Q: What does DFT-r2SCAN give for Tm$_2$Zn$_{17}$ (space group #194)?
A: The electronic density of states at the Fermi level N(E$_F$) is 0.24 per eV per atom.

Task: estimate the r2SCAN+rVV10 result for RbHPo (space group #38).
Answer: electronic density of states at the Fermi level N(E$_F$) 0.47 per eV per atom

Q: What does DFT-r2SCAN give for Zr5In3S (space group P63/mcm)?
A: The electronic density of states at the Fermi level N(E$_F$) is 0.57 per eV per atom.

Q: What does DFT-r2SCAN give for Y4NiAl12 (space group Im-3m)?
A: The electronic density of states at the Fermi level N(E$_F$) is 0.28 per eV per atom.

Q: What does r2SCAN+rVV10 give for Zr$_2$BiTe (space group #14)?
A: The electronic density of states at the Fermi level N(E$_F$) is 0.62 per eV per atom.

Q: What does DFT-r2SCAN give for IrPdGe2 (space group Pmn21)?
A: The electronic density of states at the Fermi level N(E$_F$) is 0.15 per eV per atom.

Task: estimate the DFT-r2SCAN result for Ba$_2$Mg$_5$Zn$_5$ (space group #47).
Answer: electronic density of states at the Fermi level N(E$_F$) 0.55 per eV per atom

Task: estimate the DFT-r2SCAN result for LaRuGa2 (space group Pnma).
Answer: electronic density of states at the Fermi level N(E$_F$) 0.21 per eV per atom

Task: estimate the DFT-r2SCAN result for Pd$_3$Zn$_4$ (space group #166).
Answer: electronic density of states at the Fermi level N(E$_F$) 0.39 per eV per atom

Task: estimate the DFT-r2SCAN result for CaBiTiO$_5$ (space group #14).
Answer: electronic density of states at the Fermi level N(E$_F$) 0.15 per eV per atom

Q: What does r2SCAN+rVV10 give for Ba5BiI5 (space group C2/m)?
A: The electronic density of states at the Fermi level N(E$_F$) is 0.43 per eV per atom.

Task: estimate the DFT-r2SCAN result for Ba$_3$BiPd$_2$O$_9$ (space group #15).
Answer: electronic density of states at the Fermi level N(E$_F$) 0.28 per eV per atom